Computed values

Q: What does DFT-r2SCAN give for intermetallic Y2Ag3Al5 [Ibam]?
A: The shortest Ag–Al bond length is 2.46 Å and the shortest Y–Al bond length is 3.18 Å.

Task: estimate the DFT-r2SCAN result for intermetallic Ta5Nb4 [Fmmm].
Answer: d_NN(Nb–Nb) 2.84 Å, shortest Ta–Nb bond length 2.84 Å and d_NN(Ta–Ta) 2.85 Å